Calculated properties

formula & symmetry & functional & E(lowest non-altermagnetic order) − E(lowest altermagnetic order) [meV per magnetic atom] \\
\hline
Ni$_{2}$V$_{2}$O$_{7}$ & P2$_{1}$/c, no. 14 & r2SCAN+U & -0.8 \\